According to r2SCAN+rVV10 with HSE06 band edges, Pm-3m Na3OCl(110) on P-3m1 TiS2(0001) has a band offset VBM(film) − VBM(substrate) of -0.422 eV and a band offset CBM(film) − CBM(substrate) of 2.62 eV.
At the r²SCAN level, the (22-1) facet of NaGeTaO5 [C2/c] shows a surface formation energy of 1.21 J/m^2.
At the r²SCAN level, tetragonal caesium azide shows a 5p-projected electron count per Cs site in the occupied bands of 6.0, a DOS-weighted average of E − E_VBM over occupied Cs 5p states of -7.12 eV, a 2p-projected electron count per N site in the occupied bands of 3.3 and a DOS-weighted average of E − E_VBM over occupied N 2p states of -3.80 eV.
According to HSE12s, MnZn12 intermetallic [Im-3] has a calculated band gap of 0.00 eV.
At the r2SCAN+rVV10 shifted to the HSE06 gap level, NaAg2AsCl6 [R3] shows a static refractive index n(0) of 2.04, an electronic dielectric constant of 4.14, a refractive index n (λ = 589 nm) of 2.11, a Δn(λ → ∞) of 0.050, an optical birefringence at 589 nm of 0.059 and an Abbe number of 19.
According to r²SCAN, Sc6CuAs2 (scandium copper arsenide) [P-62m] has a g(EF) of 0.53 per eV per atom.
At the r²SCAN level, Sc2GaGe2 (scandium gallium germanide) [P4/mbm] shows a wavelength at the reflectance minimum of 500 nm and a reflectance at the dip of 53 %.
At the HSE12 level, Na2MnSnTe4 (sodium manganese tin telluride) [P-4] shows a largest local magnetic moment (spin contribution) of 4.442 μ_B.
According to r²SCAN, NiRhIr intermetallic [Imm2] has an optical dielectric constant (real part, 633 nm) of -31 and an Im(ε) at 633 nm of 35.
At the r²SCAN level, Ag2Zn4Ga intermetallic [C2/m] shows an unscreened Drude plasma frequency ħω_p of 6.95 eV, a lowest principal unscreened plasma frequency of 6.76 eV, a lowest plasmon energy of 11.55 eV, a Q_LSP (−ε′/ε″) at 633 nm of 0.56, an αs (opaque sample) of 27 % and a visible transmittance T_vis at a film thickness of 10 nm of 14 %.
According to r²SCAN, the (0001) facet of hexagonal PbPt (terminated by half a layer of Pt, with Pb beneath) has a shift of the outer Pt atoms toward the vacuum, relative to the slab midplane of -0.40 Å.
According to r2SCAN+rVV10 with HSE06 band edges, interstitial H in Ag2CdSiTeSe3 [Cm] (in the growth that favours it most) has a defect formation energy of the +1 charge state for EF at the valence band edge of 0.96 eV and a defect formation energy of the -1 charge state for EF at the valence band edge of 2.50 eV.
At the r²SCAN level, LaCuO2 (lanthanum copper oxide) [P63/mmc] (temperature: 300) shows a κL along c at 300 K (r2SCAN-BTE) of 16.13 W m-1 K-1 and a κ_lat/α_linear (r2SCAN, 300 K) of 4.00 MW/m.
At the diffusion Monte Carlo on cohesion (with LDA's fixed nodes, against r2SCAN+rVV10) level, rock-salt CaS [Fm-3m] shows a ΔE_coh (DMC − DFT) of -0.27 eV per atom.
According to r2SCAN+U+rVV10 shifted to the HSE06 gap, MnSb2H4F16 [P-1] has a direct-transition absorption onset at α = 1 × 10⁴ cm⁻¹ of 5.34 eV, a calculated absorption onset relative to the band gap of 0.62 eV, a direct-transition absorption onset at α = 10 × 10⁴ cm⁻¹ of 7.85 eV, a direct-transition absorption coefficient α(589 nm) of 0.00 per μm and an ideal solar cell efficiency for a 0.5 μm thick absorber with direct absorption only of 0.0 %.
According to r2SCAN+rVV10, ZnCs2GeTe4 [I-42m] has a CBM effective mass of 0.44 m₀.